DFT results

[DFT (r2SCAN)] quaternary Heusler MnCoNiSn [F-43m]: calculated band gap with spin-orbit coupling = 0.00 eV
[DFT (r2SCAN)] ScZrTe [P4/nmm]: calculated band gap with spin-orbit coupling = 0.00 eV
[hybrid DFT (HSE06)] Si0.109Ge0.891 [Fd-3m], random alloy: calculated band gap with spin-orbit coupling = 0.82 eV, calculated least direct gap = 1.13 eV, calculated gap bowing = 0.14 eV
[DFT (r2SCAN)] MgAu8 [I4/mmm]: calculated band gap with spin-orbit coupling = 0.00 eV